Task: estimate the r²SCAN+rVV10 shifted to the HSE06 gap result for CsNaHfSe3 (space group Cmcm).
Answer: na(589 nm) 2.30, refractive index at 589 nm for light polarized along b 2.30 and nc(589 nm) 2.58